DFT results

Cu2TlInTe4 (C2); SOGGA (remark: doubtful: it includes the strain energy of another functional's geometry); mixing enthalpy with respect to I4̄2d CuInTe₂ and I4̄2d CuTlTe₂: 0.505 meV per atom